Calculated properties

rhombohedral Mg2Zr3 [R-3m] by vdW-DF-C09 -> conventional cell volume (hexagonal axes, 15 atoms) 324.6 Å³
Cs2NaInF6 [Fm-3m] by TPSS -> conventional cell volume (40 atoms) 733.5 Å³
orthorhombic titanium nitride fluoride (TiNF) [Pmmn] by r²SCAN+D4 -> conventional cell volume (Z = 2) 68.76 Å³
PbO2 [P-3m1] by r²SCAN+rVV10 -> conventional cell volume (3 atoms) 42.93 Å³, volume per atom 14.31 Å³
monoclinic Sr5As2S2 [C2/m] by DFT (r2SCAN) -> conventional cell volume 616.0 Å³, number of atoms in the cell 18, volume per atom 34.22 Å³
monoclinic ZrHfSc6O2 [Cm] by MS0 -> conventional cell volume 383.7 Å³, number of formula units Z 2, volume per atom 19.18 Å³
tetragonal Ga4Ti2Sc [I4/mmm] by DFT (r2SCAN) -> conventional cell volume (Z = 2) 235.3 Å³
rhombohedral magnesium orthovanadate (Mg3V2O8) [R-3m] by hybrid DFT (HSE06) -> conventional cell volume (hexagonal axes, 39 atoms) 427.0 Å³, volume per atom 10.95 Å³